Computed values

At the DFT (r2SCAN) level, Pt7Ag4 in Cm shows an avg. Bader charge (Pt) of -0.14 e and an avg. Bader charge (Ag) of 0.24 e.